Simulation summary

compound  space group  method  result
AgNi(SO4)F  P-1  r²SCAN+U  nearest neighbours (S–O) 1.48 Å; nearest neighbours (Ni–F) 1.93 Å; nearest neighbours (Ag–F) 2.30 Å
Ba2Nd2Fe4O11  Cmmm  r²SCAN+U  nearest neighbours (Fe–O) 1.91 Å; nearest neighbours (Nd–O) 2.56 Å; nearest neighbours (Ba–O) 2.79 Å
C14H18ClCuN4S2  P-1  r²SCAN+rVV10  nearest neighbours (H–Cl) 2.25 Å
perovskite VErO3  -  r²SCAN+U  nearest neighbours (V–O) 1.98 Å; nearest neighbours (Er–O) 2.22 Å
intermetallic Ba12PdAu5  C2/m  r²SCAN+rVV10  nearest neighbours (Ba–Pd) 3.16 Å; nearest neighbours (Ba–Au) 3.24 Å
C2H5Cl  P2_1/c  r²SCAN+rVV10  nearest neighbours (C–H) 1.09 Å; nearest neighbours (C–Cl) 1.82 Å
intermetallic CaScBi  P4/nmm  r²SCAN+rVV10  nearest neighbours (Sc–Bi) 3.13 Å; nearest neighbours (Ca–Bi) 3.27 Å
Ca5Al5Bi  P-6m2  r²SCAN  nearest neighbours (Al–Al) 2.70 Å; nearest neighbours (Ca–Al) 3.09 Å; nearest neighbours (Ca–Bi) 3.23 Å